Calculated properties

compound & space group & functional & remark & result \\
\hline
CaCuScTe2S & Cmcm & r²SCAN shifted to the HSE06 gap & - & calculated absorption threshold measured from the band-gap energy 0.50 eV; photon energy hν at the 10 per micron onset of direct absorption 2.42 eV; coefficient of direct absorption for 589 nm light 7.2 per μm; η_max of an ideal 0.5 μm thick solar cell (direct transitions only) 18.6 % \\
TlCd2MnBr8 & P-1, triclinic & r²SCAN+U+rVV10 shifted to the HSE06 gap & - & calculated absorption threshold measured from the band-gap energy 0.03 eV; photon energy hν at the 10 per micron onset of direct absorption 0.99 eV \\
SrLaCuTe3 & Pnma, orthorhombic & r²SCAN+rVV10 shifted to the HSE06 gap & - & calculated absorption threshold measured from the band-gap energy 0.50 eV; photon energy hν at the 10 per micron onset of direct absorption 2.84 eV; coefficient of direct absorption for 589 nm light 3.5 per μm; η_max of an ideal 0.5 μm thick solar cell (direct transitions only) 17.7 % \\
Cs3Pm2TmTe6 & C2/m, monoclinic & r²SCAN+rVV10 shifted to the HSE06 gap & 4f levels left out & calculated absorption threshold measured from the band-gap energy 0.82 eV; photon energy hν at the 10 per micron onset of direct absorption 2.79 eV; coefficient of direct absorption for 589 nm light 0.00 per μm; η_max of an ideal 0.5 μm thick solar cell (direct transitions only) 6.0 % \\
Y2MnScS6 & P21/c, monoclinic & r²SCAN shifted to the HSE06 gap & - & calculated absorption threshold measured from the band-gap energy 0.02 eV; photon energy hν at the 10 per micron onset of direct absorption 2.03 eV; coefficient of direct absorption for 589 nm light 11 per μm; η_max of an ideal 0.5 μm thick solar cell (direct transitions only) 30.8 % \\
BaGdAuS3 & Cmcm & r²SCAN shifted to the HSE06 gap & - & calculated absorption threshold measured from the band-gap energy 0.29 eV; photon energy hν at the 10 per micron onset of direct absorption 3.24 eV; coefficient of direct absorption for 589 nm light 0.00 per μm; η_max of an ideal 0.5 μm thick solar cell (direct transitions only) 6.9 % \\
TlAuH2F8 & P-1, triclinic & r²SCAN+rVV10 shifted to the HSE06 gap & - & calculated absorption threshold measured from the band-gap energy 1.09 eV; photon energy hν at the 10 per micron onset of direct absorption 5.47 eV; coefficient of direct absorption for 589 nm light 0.00 per μm; η_max of an ideal 0.5 μm thick solar cell (direct transitions only) 3.8 % \\
Hg3PaSe2F6 & C2/m, monoclinic & r²SCAN+rVV10 shifted to the HSE06 gap & - & calculated absorption threshold measured from the band-gap energy 0.14 eV; photon energy hν at the 10 per micron onset of direct absorption 1.17 eV; coefficient of direct absorption for 589 nm light 1.7 per μm; η_max of an ideal 0.5 μm thick solar cell (direct transitions only) 20.9 % \\